Within r²SCAN+U, tetragonal SnCrAlO6 (P4_2nm) is found to have a magnitude of the spin contribution to the chromium magnetic moment in the presence of SOC of 1.19 Bohr magnetons and a total spin magnetization with SOC of 1.00 μB per formula unit.
Within r²SCAN+rVV10, monoclinic VTaS4 (P2/m) is found to have a magnitude of the spin contribution to the vanadium magnetic moment in the presence of SOC of 1.41 Bohr magnetons.
orthorhombic Ga8Ir2Eu (Pbam) was studied in r2SCAN meta-GGA, where its magnitude of the spin contribution to the europium magnetic moment in the presence of SOC equals 6.76 Bohr magnetons.
monoclinic SnCrYO6 (Cc) was studied in r²SCAN+U, where its magnitude of the spin contribution to the chromium magnetic moment in the presence of SOC equals 1.06 Bohr magnetons and its total spin magnetization with SOC equals 1.00 μB per formula unit.
RbTa2Se4 (C2/m) was studied in r²SCAN+rVV10, where its magnitude of the spin contribution to the tantalum magnetic moment in the presence of SOC equals 0.18 Bohr magnetons.
Within r2SCAN meta-GGA, HfV2Ru5B2 (P4/mbm) is found to have a magnitude of the spin contribution to the vanadium magnetic moment in the presence of SOC of 0.76 Bohr magnetons.
Within r²SCAN+rVV10, tetragonal Ti2Gd2O5Te2 (I4/mmm) is found to have a magnitude of the spin contribution to the gadolinium magnetic moment in the presence of SOC of 6.87 Bohr magnetons.
trigonal NpNaCsF6 (P-31c) was studied in r2SCAN meta-GGA, where its magnitude of the spin contribution to the neptunium magnetic moment in the presence of SOC equals 2.44 Bohr magnetons and its total spin magnetization with SOC equals 2.87 μB per formula unit.